Simulation summary

BrClGe3S2 (space group Cm) was studied in PBEsol (remark: doubtful), where its mean high-frequency relative permittivity equals 11.76 and its long-wavelength index of refraction (isotropic average) equals 3.429.
Pd4Te (space group Fdd2) was studied in PBEsol, where its unit-cell parameter a equals 9.613 angstrom, its unit-cell edge length b equals 13.24 angstrom, its c-axis lattice parameter equals 5.040 angstrom, its mass density equals 11.46 g/cc, its nearest-neighbor distance averaged over all atoms equals 2.644 angstrom and its minimum interatomic distance equals 2.643 angstrom. Experimentally, Pd4Te (primitive cubic) has a density of 11.4 g/cm³ (pycnometry).
Within r2SCAN, an antimony dopant on a sulfur site (5-fold site) in CaCuS3Sc (space group Cmcm) (1 of 18 replaced) (remark: doubtful) is found to have a relative change in volume per atom of 2.127 %.
Within r2SCAN, cinnabar-type mercury telluride is found to have a net magnetic moment μ of 0.00 μB/atom.
Ga7La2Pt (space group P4mm) was studied in r2SCAN, where its reflectance (λ = 450 nm) equals 59 %, its reflectance (λ = 550 nm) equals 59 %, its reflectance (λ = 633 nm) equals 60 % and its reflectance (λ = 650 nm) equals 60 %.
A (0001) film of Li2NiO2 (about 10 Å thick, with Ag for the outermost Li) was studied in PBEsol+DMFT, where its largest local d moment surviving at long times in the paramagnet equals 1.814 Bohr magnetons, its highest instantaneous on-site magnetic moment of the d electrons equals 1.869 Bohr magnetons and its m*/m_band equals 1.714.
Within r2SCAN, La2O2SeTe2Zn2 (space group I-4m2) is found to have a bulk elastic modulus of 65 GPa.
I41/a BaWO4(101) on I-42d CuBS2(101) was studied in r2SCAN+rVV10, where its ideal work of separation equals 0.855 J/m2, its shortest interfacial contact distance equals 1.90 angstrom and its interface dipole (ID) equals -1.79 eV.
TiTe2 (0001) deposited on KH (110) was studied in r2SCAN+rVV10 with HSE06 band edges (remark: this method failed a lab check: a barrier's change between two metals on one substrate), where its Schottky barrier to the conduction band equals 3.75 eV and its Schottky barrier to the valence band equals 0.757 eV.
Within r2SCAN+D3(BJ), the neutral hafnium vacancy (next to 5 Bi, 3 Hf and 1 Ti) in Bi4Hf3Ti (space group Pmmn) (supercell size: 32 atoms, reference: pure elements) is found to have a ΔEf of 2.33 eV.
Within PBE0, a pair made of a tungsten dopant on a hafnium site and an oxygen interstitial in monoclinic hafnium oxide (space group P21/c) (remark: W_Hf–O_i(+2) is lower with its parts further apart) is found to have a pair binding energy for (W_Hf–O_i)⁺² from W_Hf⁺² + O_i⁰ (positive means attraction) of -0.24 eV.
Within r2SCAN + SOC, holes in SrBiCuOSe2 (space group P21/m) (remark: The undoped crystal's own electrons and holes change the coefficient by 10 μV/K or more up to 10¹⁸ per cm³ at 600 K and up to 10¹⁹ at 900 K, and the second set's often at heavier doping and lower temperature too. Those values, of which some even have their sign reversed, hang on the gap, and on giving electrons and holes the same relaxation time. r2SCAN usually makes a gap too narrow. HSE06 gives these bands a gap of 1.40 eV) is found to have a maximum power factor divided by relaxation time at 300 K of 8.9 ×10¹⁰ W/(m K² s), a maximum power factor divided by relaxation time at 600 K of 20 ×10¹⁰ W/(m K² s) and a maximum power factor divided by relaxation time at 900 K of 26 ×10¹⁰ W/(m K² s).
Within PBEsol, Ni7RuSi12 (space group C222) is found to have a calculated VBM–CBM gap of 0.00 eV.
Ge5N8Sn (space group F-43m) was studied in r2SCAN+SOC, where its ΔHf equals 0.00 eV per atom.
Mg3YLu2Pd2Au (space group Amm2) was studied in HSE06, where its D(E) averaged from about 0.2 eV below to about 0.2 eV above EF equals 0.582 states/eV per atom.
BaGeRu2Sc2Ti (space group P4/nmm) was studied in r2SCAN, where its mass density equals 6.21 g/cc, its cohesive energy per atom equals 5.18 eV per atom and its total DOS at the Fermi energy equals 0.31 per eV per atom.
GaSi64 (space group P-43m) was studied in r2SCAN, where its elastic constant C11 equals 152 GPa, its elastic constant C12 equals 67.2 GPa and its elastic constant C44 equals 66.0 GPa.
Br8InNpPb2 (space group P2/m) was studied in r2SCAN+rVV10, where its electron effective mass along [010] equals 29 m0 and its electron effective mass at 4° from the normal to the bc plane equals 40 m0.
Within r2SCAN, AlCu2Ni (space group Pmmn) is found to have a Cu-3d N(EF) per eV per Cu atom of 0.10, a Ni-3d N(EF) per eV per Ni atom of 0.53 and an Al-3p N(EF) per eV per Al atom of 0.37.
Within PET-MAD-S 1.6 (machine-learned potential), AuCd2In2Rh (space group P4mm) (superlattice, 3/3 stacking) is found to have a volume per atom of 22.4 Å³ per atom.
Within WC, Co2Mn2TiZr (space group P-4m2) (superlattice, 2/2 stacking) is found to have a D(E) averaged from about 0.4 eV below to about 0.4 eV above EF of 1.278 states/eV per atom, a degree of spin polarisation around EF of -8.24 % and a maximum spin magnetic moment on a single atom of 0.937 Bohr magnetons.
AuBiO2 (space group P63/mmc) was studied in PBEsol, where its volume per atom equals 18.2 Å³ per atom.
Within r2SCAN, IrNi2Zn (space group Pmm2) is found to have a plasma frequency ωp of 4.56 eV, an RMS Fermi velocity of 3.14 ×10⁵ m/s, a ρ0 × λ of 8.47 ×10⁻¹⁶ Ω m², a min. plasma freq. of 3.86 eV, a Drude plasma energy (maximum over directions) of 5.45 eV and a ρ × λ (best axis) of 6.97 ×10⁻¹⁶ Ω m².
Within r2SCAN, La2FePdGe4 (space group Amm2) is found to have a ΔHf of -0.71 eV per atom.
C2CdGaNb4 (space group P-6m2) was studied in PBEsol, where its volume per atom equals 14.8 Å³ per atom.
Within PBE0, Sr on La's site next to Sr on La's site in hexagonal La2O3 (space group P-3m1) (remark: the host may rearrange around Sr_La–Sr_La(0)) is found to have an ε(0/-2) − Ev of 1.60 eV.
Within r2SCAN+rVV10, a SnO2 (100)/Ge (110) stack is found to have an ideal work of separation of 1.56 J/m2, a shortest interfacial contact distance of 1.82 angstrom and an interface dipole (ID) of 1.07 eV.
Within r2SCAN, Mn4Rh5Zn (space group P4/mmm) is found to have a shear modulus of 86.8 GPa, an E of 225 GPa, a Poisson ratio of 0.30, a mass density of 9.67 g/cc, a B of 184 GPa and a universal elastic anisotropy index of 0.33.
Within r2SCAN+rVV10 with HSE06 band edges, Al on Mg's site in Mg2TeS (space group P3m1) (site 1b at 1/3 2/3 0.44) is found to have an ε(+1/0) − Ev of 2.33 eV and an Ec − ε(+1/0) of 0.07 eV.
Within HSE06, Li4Fe3GaO8 (space group R-3m) is found to have a volume per atom of 9.0 Å³ per atom.
Within r2SCAN, O6SrTeZr (space group P-31c) is found to have an energy separation ΔE to the next valence band of 0.00 eV.
Fe2NbSi (space group Fm-3m) was studied in vdW-DF2, where its net magnetic moment μ equals 0.25 μB/atom.